Simulation summary

Cd4HgTe5 (Imm2) was studied in SevenNet-l3i5 (machine-learned potential), where its cell volume V equals 730.1 Å³ and its number of formula units Z equals 2.
Within r2SCAN, V2CaO6 (C2/m) is found to have a volume of the unit cell (Z = 2) of 221.6 Å³.
Within r2SCAN, Th3La2Ge3C (P63/mcm) is found to have a volume of the conventional unit cell of 461.9 Å³ and a number of atoms in the cell of 18.
Within AM05, MgSiPAs (I212121) is found to have a volume of the unit cell (16 atoms) of 359.2 Å³.
Within PBE, CrTbC4 (Pbam) is found to have a unit-cell volume (Z = 4) of 228.5 Å³.
Al2PtIr (Pmmm) was studied in MACE-MPA-0 (machine-learned potential), where its unit cell volume equals 56.87 Å³ and its number of formula units Z equals 1.
Within r2SCAN+rVV10, VCu2Bi (P21/c) is found to have a volume of the conventional unit cell (64 atoms) of 1115 Å³ and a volume per atom of 17.42 Å³.
LiNiLa2Sb4 (P-4m2) was studied in r2SCAN, where its volume of the conventional unit cell (Z = 1) equals 200.9 Å³.
Within optB88-vdW, MnZnS2 (P-3m1) (remark: not the ground state) is found to have a unit cell volume of 69.07 Å³ and a number of formula units Z of 1.
Within r2SCAN, PdTeSe (P213) is found to have a unit cell volume of 270.9 Å³, a number of atoms in the cell of 12 and a volume per atom of 22.57 Å³.
Within HSE06+D3(BJ), Ta4Hf4Te3Se (I4mm) is found to have a cell volume V of 492.4 Å³, a number of atoms in the cell of 24 and a volume per atom of 20.52 Å³.
Within PBE, ordered Mg0.2Zn0.8S (R3m) is found to have a unit cell volume (hexagonal axes) of 620.6 Å³ and a number of atoms in the cell of 30.
Within r2SCAN, Mo6Tl5Te9 (Pm) is found to have a unit cell volume (20 atoms) of 616.0 Å³ and a volume per atom of 30.80 Å³.
CdLi2GeO4 (C2221) was studied in MACE-MPA-0+D3(BJ) (machine-learned potential), where its unit cell volume (32 atoms) equals 401.2 Å³.
UB (C2/m) was studied in r2SCAN, where its unit cell volume equals 105.8 Å³ and its number of atoms in the cell equals 8.
Within r2SCAN, TiNa2Rb2Te4 (C222) is found to have a unit-cell volume (18 atoms) of 747.1 Å³ and a volume per atom of 41.51 Å³.
ZnErCsTe3 (Cmcm) was studied in RPBE, where its cell volume V equals 956.6 Å³ and its number of formula units Z equals 4.
BaZn2As2O8 (C2/c) was studied in r2SCAN, where its cell volume equals 1665 Å³ and its number of atoms in the cell equals 104.
PdNi2Ge2Si (P4mm) was studied in HSE06, where its cell volume (Z = 1) equals 83.19 Å³.
Within PBEsol, PbSiSb2 (R3m) is found to have a volume of the unit cell (hexagonal axes) of 380.2 Å³ and a number of atoms in the cell of 12.
Pt2CoFe (I4/mmm) was studied in r2SCAN+rVV10, where its cell volume equals 108.0 Å³, its number of formula units Z equals 2 and its volume per atom equals 13.50 Å³.
BiSbSSe2 (Pm) was studied in PET-OMat-S+D3(BJ) (machine-learned potential), where its unit cell volume (Z = 2) equals 265.2 Å³.
Ti6FeN4 (Cmcm) was studied in r2SCAN, where its volume of the unit cell equals 477.0 Å³, its number of formula units Z equals 4 and its volume per atom equals 10.84 Å³.
Within r2SCAN+rVV10, Au4NaK2 (R-3m) is found to have a unit cell volume (hexagonal axes, Z = 3) of 655.6 Å³ and a volume per atom of 31.22 Å³.
FeGeF4 (C2/c) was studied in r2SCAN+U+rVV10, where its volume of the conventional unit cell (24 atoms) equals 332.6 Å³.
Within r2SCAN+U, La3Mn2Sb3O14 (R-3m) is found to have a volume of the conventional unit cell (hexagonal axes) of 883.1 Å³ and a number of atoms in the cell of 66.
PbSi5Ge3C3 (Cm) was studied in PBEsol, where its volume of the unit cell (24 atoms) equals 397.8 Å³ and its volume per atom equals 16.57 Å³.
Within LDA, Sr8SnPbO12 (R-3) is found to have a cell volume (hexagonal axes, 66 atoms) of 987.4 Å³.
Ti5CN4 (I4/m) was studied in r2SCAN, where its unit cell volume (Z = 2) equals 193.0 Å³.
Within r2SCAN, NiBaSbH2 (P63/mmc) is found to have a cell volume of 172.0 Å³, a number of atoms in the cell of 10 and a volume per atom of 17.20 Å³.
zinc-blende AlAs was studied in r2SCAN, where its cell volume V equals 182.9 Å³ and its number of formula units Z equals 4.
Within r2SCAN+U, Na3CrF6 (P21/c) is found to have a volume of the unit cell (Z = 2) of 242.8 Å³.